Computed values

crystal, space group, theory, result
NaCl-type indium(III) arsenide, -, GFN1-xTB (tight binding), unit cell volume (Z = 4) 155.9 Å³; volume per atom 19.49 Å³
Ge2Si3, Cm, GFN1-xTB (tight binding), cell volume V 458.2 Å³; number of atoms in the cell 20; volume per atom 22.91 Å³
Ga2N4Sr3, Pnna, HSE06 hybrid DFT, unit cell volume (Z = 4) 579.6 Å³
HfV2O6, P-3m1, DFT (PBE), volume of the conventional unit cell 87.62 Å³; number of atoms in the cell 9
AcSi, Cmcm, r2SCAN meta-GGA, cell volume V (Z = 4) 231.4 Å³
PdTe2 (palladium ditelluride), C2/m, r2SCAN+rVV10, unit cell volume 452.5 Å³; number of atoms in the cell 18; volume per atom 25.14 Å³
GeHg2S4, Pmn21, r2SCAN meta-GGA, unit cell volume (14 atoms) 348.6 Å³
Fe8GaZr3, P3m1, r2SCAN meta-GGA, volume of the unit cell (12 atoms) 172.6 Å³
ordered Zn0.8Hg0.2Se0.2Te0.8, I-4, DFT (PBEsol), volume of the conventional unit cell 556.2 Å³; number of atoms in the cell 20
SeS (selenium monosulfide), P2, PET-OMat-S+D3(BJ) (machine-learned potential), unit cell volume 146.4 Å³; number of atoms in the cell 6; volume per atom 24.40 Å³
CoO2Pt, R-3m, DFT (PBEsol), "unit-cell volume (hexagonal axes, Z = 3) 121.1 Å³; volume per atom 10.09 Å³"
Ru3Ta, Pm-3m, r2SCAN meta-GGA, unit cell volume (Z = 1) 58.04 Å³
MgS, P42/mnm, HSE06 hybrid DFT, unit cell volume 189.1 Å³; number of formula units Z 4; volume per atom 23.63 Å³
AsCa2Cs2P, P4mm, DFT (PBEsol), volume of the conventional unit cell 208.0 Å³; number of formula units Z 1
MoNb, Amm2, HSE06 hybrid DFT, cell volume V (Z = 8) 262.9 Å³; volume per atom 16.43 Å³
MgSc2S4, Fd-3m, DFT (PBEsol), conventional cell volume 1186 Å³; number of formula units Z 8
2H-tungsten diselenide, -, optB88-vdW, conventional cell volume (6 atoms) 130.0 Å³
AgGe20O36, P-1, r2SCAN meta-GGA, conventional cell volume 595.1 Å³; number of formula units Z 1
CsLiFe2Br8, C2/m, r2SCAN+U+rVV10, unit cell volume 797.0 Å³; number of formula units Z 2
MoO6Re, P4/mmm, r2SCAN meta-GGA, unit cell volume (Z = 1) 107.0 Å³
Ca3GaN, Pm-3m, vdW-DF3-opt1, cell volume V (Z = 1) 110.9 Å³; volume per atom 22.18 Å³
Sr4Zn3, R-3m, r2SCAN meta-GGA, "cell volume (hexagonal axes, Z = 3) 708.1 Å³"
SrCa2Zn2, Cmmm, r2SCAN meta-GGA, unit cell volume 318.3 Å³; number of atoms in the cell 10
Co3SiTa2, P63/mmc, MACE-MPA-0 (machine-learned potential), cell volume 153.3 Å³; number of formula units Z 2; volume per atom 12.78 Å³